Computed values

[DFT-LDA] WSTe, sheet (remark: doubtful): ionisation energy = 4.54 eV
[r2SCAN+U] (201)-oriented monoclinic Mg4MnO5 surface [C2/m], terminated by half a plane of Mn over O, from the bulk band edges: surface ionisation energy = 3.62 eV
[r2SCAN+rVV10] (100)-oriented tetragonal CaY2S4 surface [I-4m2]: surface ionisation energy = 4.88 eV
[r2SCAN+D3(BJ)-ATM] (010)-oriented orthorhombic YGe2NbO6 surface [Amm2], 12.4 Å thin film: surface ionisation energy = 6.29 eV
[HISS] (010)-oriented orthorhombic Fr4RbBr5 surface [Immm], 10.9 Å thin film: surface ionisation energy = 6.76 eV
[hybrid DFT (HSE06)] (010)-oriented orthorhombic CaGe2O5 surface, terminated by half a plane of Ge2O2 over O, from the bulk band edges: surface ionisation energy = 9.19 eV
[r2SCAN+rVV10] (001)-oriented alpha-PbO surface [P4/nmm], terminated by Pb over 2 O, from the bulk band edges: surface ionisation energy = 4.29 eV
[r2SCAN+rVV10] CuInGeSe4 [I-4], (100) surface, ending in half a plane of Se over half a plane of Se and CuInGe, from the bulk band edges: surface ionisation energy = 5.88 eV
[HISS] (101)-oriented tetragonal Sr2Sb2Te surface [I4/mmm], 12.5 Å thin film: surface ionisation energy = 2.89 eV
[r2SCAN+SOC] (100)-oriented orthorhombic MgCd2S2Se surface [Imm2], 10.4 Å thin film: surface ionisation energy = 6.28 eV
[r2SCAN+rVV10] (103)-oriented tetragonal Ag2HgSiSe4 surface [I-42m], terminated by Se over Si, from the bulk band edges: surface ionisation energy = 5.61 eV
[hybrid DFT (HSE06)] Ag2AlBS4 [I-4], (102) surface, ending in S over Ag2AlBS, from the bulk band edges: surface ionisation energy = 6.57 eV
[DFT (r2SCAN)] CaRuO4 [P-1], (001) surface: surface ionisation energy = 5.92 eV
[DFT (r2SCAN)] SrGe(BO3)2 [R-3], (10-14) surface: surface ionisation energy = 6.59 eV
[hybrid DFT (HSE06)] (011)-oriented orthorhombic CsTbSiS4 surface [P2_12_12_1], terminated by S (out of 3 S) over half a plane of Tb, S, Si, 2 S (out of 3 S) and Cs, from the bulk band edges (remark: 4f levels left out): surface ionisation energy = 6.44 eV
[r2SCAN+rVV10] (100)-oriented cubic K9Fe2S7 surface [P2_13], terminated by K over KS, from the bulk band edges: surface ionisation energy = 2.96 eV
[HISS] (100)-oriented tetragonal VOF surface [P4_12_12], 9.2 Å thin film: surface ionisation energy = 7.80 eV
[hybrid DFT (HSE06)] (100)-oriented orthorhombic BaBi2S4 surface [Cmcm], terminated by BaBi2S4 over BaBi2S4, from the bulk band edges: surface ionisation energy = 5.27 eV
[DFT (r2SCAN)] Fe(IO3)3 [P63], (11-20) surface, ending in half a plane of Fe over O, from the bulk band edges: surface ionisation energy = 7.51 eV
[DFT (r2SCAN)] (11-20)-oriented trigonal SrAlSiH surface [P3m1], 8.4 Å thin film: surface ionisation energy = 4.17 eV